{"formula": "Al1 Cd1 Cu1 Hg1 Se4", "sg": "I4̄", "xc": "B3PW91", "mixing energy relative to CuHg₂AlSe₄ and CuCd₂AlSe₄ in the I4̄ structure [meV atom⁻¹]": -0.047}